[rev-vdW-DF2] BiGaO3 in Cm: conventional cell volume = 132.2 Å³, number of atoms in the cell = 10, volume per atom = 13.22 Å³
[r2SCAN0] Y2W3O12 (yttrium tungstate) in C2/c: conventional cell volume = 1182 Å³, number of formula units Z = 4, volume per atom = 17.38 Å³
[r2SCAN] Hf4AlSi in I422: unit cell volume (12 atoms) = 232.2 Å³
[PBEsol] D022-TiGa3 in I4/mmm: volume of the conventional unit cell = 121.7 Å³, number of formula units Z = 2, volume per atom = 15.21 Å³
[r2SCAN+U] Ag2CrF6 in P1: volume of the unit cell (9 atoms) = 128.3 Å³
[LDA] In4GaAsP4 in Imm2: unit cell volume = 486.3 Å³, number of formula units Z = 2, volume per atom = 24.32 Å³
[r2SCAN] Re2Ir3Cu in Amm2: unit cell volume (Z = 2) = 167.6 Å³, volume per atom = 13.97 Å³
[r2SCAN+rVV10] LiLaS2 in R-3m: cell volume V (hexagonal axes, Z = 3) = 362.2 Å³
[PBEsol] Cs4CdNi3F12 in R-3m: volume of the unit cell (hexagonal axes) = 981.0 Å³, number of formula units Z = 3
[PBE] HfTiVN3 in P3m1 (remark: doubtful): unit cell volume = 60.40 Å³, number of atoms in the cell = 6
[r2SCAN] MnGa in I41/amd: cell volume V = 112.7 Å³, number of atoms in the cell = 8
[MS-B86bl] Mg3Sc4Hf in P4/mmm: cell volume (Z = 1) = 190.9 Å³
[r2SCAN] rock-salt magnesium selenide: unit-cell volume (8 atoms) = 164.3 Å³
[MACE-MPA-0 (machine-learned potential)] Ta2MnFe7Cd2 in Pm: unit cell volume = 163.5 Å³, number of atoms in the cell = 12
[r2SCAN] AgCd2AlO4 in I-42m: conventional cell volume = 229.1 Å³, number of atoms in the cell = 16
[PBEsol] AlAu2Cu9 in P-3m1: cell volume (12 atoms) = 151.1 Å³